DFT results

Q: What does r2SCAN with spin–orbit coupling give for n-type conduction in Ba3Ag2Te4 (space group #12)?
A: The thermopower at 900 K for a doping level of 1e+18 cm⁻³ is -606 μV/K, the thermopower at 900 K for a doping level of 1e+19 cm⁻³ is -408 μV/K, the thermopower at 900 K for a doping level of 1e+20 cm⁻³ is -217 μV/K and the thermopower at 900 K for a doping level of 1e+21 cm⁻³ is -76 μV/K.

Q: What does PET-OMat-S (machine-learned potential) give for ZrTiSi (space group #139) (+2.4% biaxial strain in the (001) plane, other dimensions held)?
A: The lowest Γ-point phonon frequency excluding acoustic modes (imaginary reported as negative) is 126.7 1/cm.

Task: estimate the HSE06 result for YbUSi2O7 (space group #5).
Answer: calculated E_g (direct) 0.28 eV

Task: estimate the r2SCAN+rVV10 shifted to the HSE06 gap result for Ca2MgAs2 (space group Cmc21).
Answer: long-wavelength index of refraction 2.78, optical dielectric constant 7.74, refractive index n (λ = 589 nm) 3.19, optical anisotropy Δn in the long-wavelength limit 0.029, optical birefringence at 589 nm 0.025 and photon energy at which the direct absorption coefficient reaches 1 μm⁻¹ 2.27 eV